Formula & Space group & Case & Method & Remark & Result & measured \\
\hline
tetragonal LaAgAl₃ & I4mm, tetragonal & - & r²SCAN & metallic, and in good metals electrons carry most of the heat & Pugh ratio (K/G) 1.74; longitudinal wave velocity 5.29 km/s; vt 3.02 km/s; Debye-averaged speed of sound 3.35 km/s; Debye temperature θD 361 K; minimum lattice thermal conductivity 0.83 W/m-K & - \\
Sr2CrTiO6 & Fm-3m & - & r²SCANh & - & energy gap at the r²SCANh level 0.97 eV; minimum direct gap minus fundamental gap from r2SCANh 0.00 eV & - \\
orthorhombic Cu₇Ag & Cmmm, orthorhombic & - & r²SCAN & - & volume per atom 12.2 Å³ per atom & - \\
BaBiAs & P21/m & - & r²SCAN+rVV10 & - & unscreened plasma energy of the conduction electrons 3.16 eV; lowest principal unscreened plasma frequency 0.84 eV; ħω of the lowest plasmon 11.41 eV; localized surface plasmon resonance quality factor −ε1/ε2 at 633 nm 0.75; solar absorptance of an opaque sample 48 % & - \\
cubic ZrN (100)/hexagonal Hf (10-10) junction & - & - & r²SCAN+rVV10 & - & ideal work of separation (W_sep) 3.34 J/m²; shortest interfacial contact distance 2.22 Å; contact potential difference Φ(film) − Φ(substrate) -1.76 eV & - \\
tetragonal TiGaAl₂ & I4/mmm, tetragonal & (110)-oriented surface & r²SCAN & - & surface formation energy 1.78 J/m² & - \\
tetragonal GaBF₄ & I-42m, tetragonal & - & r²SCAN shifted to the HSE06 gap & - & zero-frequency electronic refractive index 1.52; high-frequency dielectric constant 2.31; refractive index at 589 nm 1.54; birefringence Δn at long wavelengths 0.009; birefringence value (Δn) at λ = 589 nm 0.009; Abbe number Vd 34 & - \\
orthorhombic Rb₅O₂F & Cmcm, orthorhombic & - & r²SCAN+rVV10 & - & average atomic basin volume of rubidium from Bader analysis 29.5 Å^3; average atomic basin volume of oxygen from Bader analysis 23.8 Å^3; average atomic basin volume of fluorine from Bader analysis 19.1 Å^3 & - \\
P4/mmm TiAlN2(001) [rock salt (100)] on Pm-3m HoTl(100) & - & - & r²SCAN+rVV10 & - & ideal work of separation (W_sep) 2.12 J/m²; shortest interfacial contact distance 2.52 Å; contact potential difference Φ(film) − Φ(substrate) -1.83 eV & - \\
orthorhombic LiHoZrS₄ & Imma, orthorhombic & - & r²SCAN & - & volume per atom 23.0 Å³ per atom & - \\
Ag2MoBr6 & R-3 & - & HSE12 & - & largest on-site spin moment 1.843 μ_B & - \\
face-centered cubic Au (111)/hexagonal Ti₂AlC (0001) junction & - & - & r²SCAN+rVV10 & - & ideal work of separation (W_sep) 4.30 J/m²; shortest interfacial contact distance 2.65 Å; contact potential difference Φ(film) − Φ(substrate) 0.42 eV & - \\
BaAgCdCl6 & C2 & - & r²SCAN+rVV10 & - & energy above the hull (EAH) 66 meV/atom; cohesive energy 3.23 eV/atom; theoretical density 3.67 g/cm3 & - \\
orthorhombic FeAl₆ (100) on top of cubic ScNiBi (110) & - & - & r²SCAN+rVV10 with HSE06 band edges & this method failed a lab check: a barrier's change between two metals on one substrate & n-type Schottky barrier 0.285 eV; p-type Schottky barrier -0.0811 eV & - \\
tetragonal MgHg₂CdTe₄ & I-42m, tetragonal & v_Mg defect & r²SCAN+rVV10 with HSE06 band edges & further charges may be stable & transition level (+2/0) above Ev 0.16 eV; transition level (+2/0) below Ec 0.96 eV; transition level (0/-2) above Ev 0.42 eV; transition level (0/-2) below Ec 0.69 eV & - \\
monoclinic Zr₂Pd₂Ga₃ & C2/m, monoclinic & - & r²SCAN & - & unscreened plasma energy of the conduction electrons 3.70 eV; lowest principal unscreened plasma frequency 3.05 eV; ħω of the lowest plasmon 14.58 eV; localized surface plasmon resonance quality factor −ε1/ε2 at 633 nm 0.05; solar absorptance of an opaque sample 43 %; VLT (10 nm film) 27 % & - \\
AlB2-type tantalum diboride & - & - & revPBE+D3 & - & longitudinal velocity of sound 7.02 km/s; shear sound velocity 4.20 km/s; Debye temperature θD 666 K & Debye temperature 545 K \\
cubic CdS (110)/orthorhombic Sr₂PdO₃ (001) junction & - & - & r²SCAN+rVV10 & - & ideal work of separation (W_sep) 0.67 J/m²; shortest interfacial contact distance 2.28 Å; interfacial dipole energy 2.09 eV & - \\
tetragonal Nb₄O₅ (100)/cubic NaCl (110) junction & - & - & r²SCAN+rVV10 & - & shortest interfacial contact distance 2.10 Å; interfacial dipole energy 1.88 eV & - \\
monoclinic YMg₂Ga₄ & C2/c, monoclinic & - & r²SCAN & - & shortest Ga–Ga distance 2.44 Å; nearest-neighbour bond length d(Mg–Ga) 2.77 Å; nearest-neighbour bond length d(Y–Ga) 3.12 Å & - \\
tetragonal Y₄Ru₃Ag & P4/mmm, tetragonal & - & r²SCAN & - & interband imaginary permittivity ε″ at 0.5 eV 70; interband imaginary permittivity ε″ at 0.75 eV 36; interband imaginary permittivity ε″ at 1 eV 24; interband imaginary permittivity ε″ at 1.25 eV 18; interband imaginary permittivity ε″ at 1.5 eV 14; interband imaginary permittivity ε″ at 2 eV 12 & - \\
Hf2N2Se & P63/mmc & - & r²SCAN & - & second-order elastic constant C11 282 GPa; second-order elastic constant C12 149 GPa; second-order elastic constant C13 97.3 GPa; second-order elastic constant C33 277 GPa; second-order elastic constant C44 80.6 GPa & - \\
orthorhombic ScIrGa₂ & Cmcm, orthorhombic & - & r²SCAN & - & 3d-projected local density of states at the Fermi level per eV per scandium atom 0.78; 5d-projected local density of states at the Fermi level per eV per iridium atom 0.49; 4s-projected local density of states at the Fermi level per eV per gallium atom 0.034; 4p-projected local density of states at the Fermi level per eV per gallium atom 0.36 & - \\
orthorhombic Cr₅Ga & Cmmm, orthorhombic & - & r²SCAN & - & Vzz(Ga) 0.42 ×10²¹ V/m²; (Vxx − Vyy)/Vzz at the Ga site 0.67; magnitude of the Ga quadrupole coupling constant 1.75 MHz; highest-frequency Ga NQR line 0.935 MHz & - \\
Cu2PtBr5 & P1 & - & HSE & - & magnitude of the largest Pt magnetic moment within atomic spheres 0.30 μ_B & - \\
monoclinic LaAs₃S₆ & P2₁/m, monoclinic & - & r²SCAN+rVV10 & - & formation energy -0.70 eV/atom & - \\
tetragonal potassium niobate & - & -1.5% uniaxial strain along [001] & GGA-PBEsol & - & lowest zone-center optical phonon frequency (negative if imaginary) -152.0 cm⁻¹ & - \\
hexagonal Sm₂Zn₆Ge₃ & P-62m, hexagonal & - & r²SCAN & - & Vzz(Ge) 3.43 ×10²¹ V/m²; (Vxx − Vyy)/Vzz at the Ge site 0.32; magnitude of the Ge quadrupole coupling constant 16.2 MHz; highest-frequency Ge NQR line 2.69 MHz & - \\
tetragonal Zr₃Al₂ & P4₂/mnm, tetragonal & - & r²SCAN & - & superconducting gap Δ 1.3 meV; relative spread of the superconducting gap 67 %; λL 100 nm; coherence length 18 nm; electronic specific heat coefficient γ including electron-phonon enhancement 28 mJ/(K² mol of formula units); N_↑(EF) + N_↓(EF) 1.19 per eV per atom & - \\
monoclinic Mg₂ScCu & C2/m, monoclinic & Cd_Mg defect (12-fold site), 1 in 16 & LDA & doubtful: it includes the strain energy of another functional's geometry & ΔE_sub -0.50 eV & - \\
tetragonal NaNiAlF₆ & P4₂nm, tetragonal & - & HSE & - & magnitude of the largest Ni magnetic moment within atomic spheres 1.78 μ_B & - \\
orthorhombic CrNi₂Ru & Pmmn, orthorhombic & - & r²SCAN & - & (ρλ)_max (worst transport axis) 18.6 ×10⁻¹⁶ Ω m² & - \\